DFT results

formula, space group, method, result
Td-MoTe2–monolayer GaSe interface, -, r2SCAN+rVV10, unrelaxed W_sep 0.229 J/m^2; interlayer distance 3.554 Å; work function Φ of the contact 4.555 eV; ΔE_vac on adding the sheet 0.008 eV
monoclinic K2Pa2UTe6, C2/m, r2SCAN+rVV10, energy above the ground-state hull 39 meV/atom; cohesive energy of the solid 4.46 eV/atom; crystallographic density D_x 6.08 g/cc; DFT+SOC formation energy -1.125 eV/atom